Calculated properties

r2SCAN run on triclinic LaMoO5 (P-1, no. 2) finished: unit cell volume (28 atoms) = 369.6 Å³
PET-OMat-S (machine-learned potential) run on chalcopyrite CdSnSb2 finished: unit-cell volume = 581.0 Å³, number of atoms in the cell = 16
PBEsol run on tetragonal Ni8Ag2Cu2SnSb3 (I4/mmm, no. 139) finished: volume of the conventional unit cell (32 atoms) = 433.2 Å³
r2SCAN run on body-centered cubic K finished: conventional cell volume (2 atoms) = 152.8 Å³
r2SCAN run on rhombohedral Sc2Ru3Cu (R-3m, no. 166) finished: cell volume V (hexagonal axes, Z = 3) = 284.2 Å³
PET-OMat-S (machine-learned potential) run on xenotime-type LuPO4 finished: volume of the conventional unit cell = 278.0 Å³, number of formula units Z = 4, volume per atom = 11.58 Å³
r²SCAN+rVV10 run on monoclinic Sc4TiVNi6 (C2/m, no. 12) finished: volume of the unit cell (24 atoms) = 351.1 Å³, volume per atom = 14.63 Å³
r2SCAN run on cubic Mg3TaN3F (Pm-3m, no. 221) finished: cell volume V = 81.12 Å³, number of formula units Z = 1, volume per atom = 10.14 Å³
mBEEF run on BeHg2Zn2Se5 (I-4m2) finished: volume of the conventional unit cell (Z = 2) = 483.9 Å³
PBEsol run on rhombohedral Co3Pd3Ni (R3m, no. 160) finished: cell volume (hexagonal axes) = 260.6 Å³, number of formula units Z = 3, volume per atom = 12.41 Å³
r2SCAN run on tetragonal Sr2CuAu4Si3 (P-4m2, no. 115) finished: unit cell volume = 198.4 Å³, number of formula units Z = 1
r2SCAN run on 10H-SiC (P3m1, no. 156) finished: conventional cell volume = 206.5 Å³, number of atoms in the cell = 20